Computed values

- As2 Ru1 Sr1 Ta1 (I4̄m2): DFT-r2SCAN free-carrier plasma frequency 2.78 eV, root-mean-square Fermi velocity 3.44 ×10⁵ m/s, resistivity–mean free path product (ρλ) 23.4 ×10⁻¹⁶ Ω m², smallest principal plasma frequency 1.22 eV, ω_p,max 3.30 eV, ρλ product along the best axis 17.1 ×10⁻¹⁶ Ω m²
- Au1 Ga1 La1 (101) (Imm2), outermost layer 2 Au, subsurface 2 Ga: DFT-r2SCAN workfunction 4.26 eV
- Al3 Ni2 Rh1 (P4/mmm): DFT (LDA) E_form -0.83 eV per atom
- Cu(C4H4N2)(SCN) (P21): GW (G₀W₀@r2SCAN) spectral weight of the quasiparticle peak at the VBM 0.70, quasiparticle renormalization factor Z at the CBM 0.76
- GaN channel with a Hf₀.₈Mg₀.₂O₁.₈ dielectric: DFT-r2SCAN (remark: a learned potential made the glass) gate dielectric density 8.253 g/cm³, relative permittivity of the insulating film at optical frequencies 3.931
- BiNiO₃ (bismuth nickelate) (R3): r2SCAN+U cell volume per atom 11.6 Å^3/atom
- Ge2 P1 V6 (P31m): HISS electronic DOS in a window of about ±0.4 eV centered on the Fermi energy 0.614 states/eV per atom
- Al1 Pd8 (I4/mmm): DFT-r2SCAN E_form -0.30 eV per atom
- HfO₂ (hafnium oxide) (Pca2₁), (Al_Hf–La_Hf) defect complex: DFT-r2SCAN (remark: the host may rearrange around Al_Hf–La_Hf(0)) (0/-2) defect level above the top of the valence band 0.76 eV
- Al3 As6 B1 Ga2 (Cm): r2SCAN+D3(BJ) calculated maximum bandgap in the neighbourhood of the Fermi energy 0.829 eV, calculated energy gap between occupied and unoccupied states 0.829 eV
- Al3 As1 In1 P1 Sb2 (I2₁2₁2₁): DFT-HSE06 calculated min. direct gap 1.649 eV
- Br2 Fr1 I1 (R3̄m): r2SCAN+rVV10 shifted to the HSE06 gap n_⊥c (λ = 589 nm) 1.78, c-axis refractive index at 589 nm 2.81